monoclinic Fe2ScYCGe2 (Cm), (010)-oriented surface, 3.9 Å thick by PBEsol+DMFT → Sommerfeld coefficient γ 15.120 mJ/(mol K²)
MnCr4Al (F-43m) by PBEsol+DMFT → Sommerfeld coefficient γ 52.608 mJ/(mol K²)
orthorhombic Al6Rh4CoPt (Amm2) by PBEsol+DMFT → Sommerfeld coefficient γ 10.86 mJ/(mol K²)
triclinic TiSeSN3Cl2 (P-1) by PBEsol+DMFT → Sommerfeld coefficient γ 2.784 mJ/(mol K²)
tetragonal Ca2Ba2P2O (I4/mmm) by r²SCAN+rVV10 → vibrational contribution to the entropy at 50 K 25.9 J/(mol K), vibrational contribution to the entropy at 100 K 79.8 J/(mol K), vibrational contribution to the entropy at 200 K 168.7 J/(mol K), vibrational contribution to the entropy at 298 K 230.3 J/(mol K), vibrational contribution to the entropy at 600 K 347.2 J/(mol K), vibrational contribution to the entropy at 1000 K 435.4 J/(mol K)
rhombohedral Ga2MgCa4 (R-3m) by r2SCAN → hull distance 50 meV per atom, cohesive energy 2.56 eV/atom, DOS at the Fermi level 0.63 per eV per atom, γ_bare 10.36 mJ/(mol K²), theoretical density 2.68 g/cm3
trigonal Zn2SrP2 (P-3m1) by r2SCAN → vibrational contribution to the entropy at 50 K 14.5 J/(mol K), vibrational contribution to the entropy at 100 K 51.5 J/(mol K), vibrational contribution to the entropy at 200 K 115.0 J/(mol K), vibrational contribution to the entropy at 298 K 159.5 J/(mol K), vibrational contribution to the entropy at 600 K 243.5 J/(mol K), vibrational contribution to the entropy at 1000 K 306.5 J/(mol K)
monoclinic Pt2Rh5Co2 (C2/m) by r2SCAN → hull distance 37 meV per atom, cohesive energy 5.36 eV/atom, DOS at the Fermi level 1.01 per eV per atom, γ_bare 21.42 mJ/(mol K²), theoretical density 13.78 g/cm3, ΔE_f with SOC -0.023 eV/atom
TbMn4Al8 (I4/mmm) by r2SCAN → hull distance 0.0 meV per atom, DOS at the Fermi level 0.30 per eV per atom, γ_bare 9.2 mJ/(mol K²), theoretical density 4.90 g/cm3, total magnetic moment without the 4f contribution 0.00 μB per formula unit
hexagonal Sr2Li3C6O6N6F (P63/m) by r2SCAN → constant-volume heat capacity (Cv, 50 K) 50 J/(mol K), constant-volume heat capacity (Cv, 100 K) 142 J/(mol K), constant-volume heat capacity (Cv, 200 K) 266 J/(mol K), constant-volume heat capacity (Cv, 298 K) 346 J/(mol K), constant-volume heat capacity (Cv, 600 K) 480 J/(mol K), constant-volume heat capacity (Cv, 1000 K) 545 J/(mol K)
hexagonal ScAgO2 (P63/mmc) by r2SCAN → constant-volume heat capacity (Cv, 50 K) 18.4 J/(mol K), constant-volume heat capacity (Cv, 100 K) 36.4 J/(mol K), constant-volume heat capacity (Cv, 200 K) 65.2 J/(mol K), constant-volume heat capacity (Cv, 298 K) 80.0 J/(mol K), constant-volume heat capacity (Cv, 600 K) 94.0 J/(mol K), constant-volume heat capacity (Cv, 1000 K) 97.6 J/(mol K)
monoclinic CuCaP2O7 (P21/c) by r2SCAN → vibrational contribution to the entropy at 50 K 10 J/(mol K), vibrational contribution to the entropy at 100 K 43 J/(mol K), vibrational contribution to the entropy at 200 K 118 J/(mol K), vibrational contribution to the entropy at 298 K 182 J/(mol K), vibrational contribution to the entropy at 600 K 330 J/(mol K), vibrational contribution to the entropy at 1000 K 456 J/(mol K)
trigonal MoVAs2 (P-3m1), constrained to the VMoP2 lattice by PBEsol+DMFT → Sommerfeld coefficient γ 6.824 mJ/(mol K²)
orthorhombic AlHo2 (Pnma) by r2SCAN → hull distance 0.0 meV per atom, DOS at the Fermi level 0.73 per eV per atom, γ_bare 5.13 mJ/(mol K²), theoretical density 7.69 g/cm3
cubic CdCoDy4 (F-43m) by PBEsol+DMFT at 600 K with a fixed double counting (remark: 4f levels left out) → magnetic-ion character at the poorer band edge in DMFT, set to 0 if gapless or if a wide band determines the gap 0.00 %, electronic heat capacity coefficient by DMFT 12.84 mJ/(mol K²)
Ti3Rh5 (Pbam) by r2SCAN → constant-volume heat capacity (Cv, 50 K) 47.2 J/(mol K), constant-volume heat capacity (Cv, 100 K) 120.8 J/(mol K), constant-volume heat capacity (Cv, 200 K) 172.8 J/(mol K), constant-volume heat capacity (Cv, 298 K) 187.2 J/(mol K), constant-volume heat capacity (Cv, 600 K) 196.0 J/(mol K), constant-volume heat capacity (Cv, 1000 K) 198.4 J/(mol K)
tetragonal Co2Na5S5 (I4mm) by r2SCAN → hull distance 46 meV per atom, cohesive energy 3.43 eV/atom, DOS at the Fermi level 0.19 per eV per atom, γ_bare 5.4 mJ/(mol K²), theoretical density 2.63 g/cm3
rhombohedral AlPd4Mg3Y16 (R3m) by r2SCAN → hull distance 0.0 meV per atom, cohesive energy 4.20 eV/atom, DOS at the Fermi level 0.92 per eV per atom, γ_bare 52.3 mJ/(mol K²), theoretical density 4.90 g/cm3
orthorhombic InRh5Sc2 (Pbam) by r2SCAN → hull distance 50 meV per atom, cohesive energy 5.44 eV/atom, DOS at the Fermi level 0.72 per eV per atom, γ_bare 13.60 mJ/(mol K²), theoretical density 9.57 g/cm3
tetragonal Cr3N2 (I4/mmm) by r2SCAN → hull distance 83 meV per atom, cohesive energy 4.61 eV/atom, DOS at the Fermi level 0.10 per eV per atom, γ_bare 1.25 mJ/(mol K²), theoretical density 6.14 g/cm3
tetragonal Bi4Pd15Rh (P4/mmm) by r2SCAN → hull distance 49 meV per atom, cohesive energy 3.96 eV/atom, DOS at the Fermi level 0.52 per eV per atom, γ_bare 24.6 mJ/(mol K²), theoretical density 12.57 g/cm3, ΔE_f with SOC -0.115 eV/atom
beta-Mg2P2O7 (C2/m) by PBEsol → softest optical mode frequency at q = 0 (negative if unstable) 70.03 cm^-1, average linear CTE at 300 K 6.587 ppm/K, macroscopic Grüneisen parameter at 300 K 0.968, constant-pressure heat capacity (Cp) at 300 K 179.9 J/(mol K), entropy S at T = 298.15 K 170.3 J/(mol K) [experiment: Mg2P2O7 (P21/c): heat capacity 42.53 cal/(mol K) (298 K), standard entropy 37.02 cal/(mol K) (298 K)]
tetragonal Zn2Ir2Co2TiHf (P-4m2) by r2SCAN → hull distance 48 meV per atom, cohesive energy 5.25 eV/atom, DOS at the Fermi level 0.30 per eV per atom, γ_bare 5.68 mJ/(mol K²), theoretical density 12.75 g/cm3, ΔE_f with SOC -0.533 eV/atom
monoclinic GaAu6Cu5 (P2/m) by r2SCAN → hull distance 13 meV per atom, cohesive energy 3.64 eV/atom, DOS at the Fermi level 0.28 per eV per atom, γ_bare 8.0 mJ/(mol K²), theoretical density 14.67 g/cm3, ΔE_f with SOC -0.080 eV/atom